[r2SCAN] MnFe3 (I4/mmm): states at the Fermi level = 0.43 per eV per atom
[r2SCAN+rVV10] La5ScSe6 (C2/m): states at the Fermi level = 0.64 per eV per atom
[r2SCAN] C3Te2Y8 (P-1): states at the Fermi level = 0.52 per eV per atom
[r2SCAN] Pd2Pt3Zn (Fddd): states at the Fermi level = 1.10 per eV per atom
[r2SCAN] Y8P3NS3 (R-3m): states at the Fermi level = 0.49 per eV per atom
[r2SCAN] Hf6RuSn2 (P-62m): states at the Fermi level = 0.81 per eV per atom
[r2SCAN] Y2MgIr3Si4 (P-4m2): states at the Fermi level = 0.41 per eV per atom
[r2SCAN] Cu4Ge (Imma): states at the Fermi level = 0.29 per eV per atom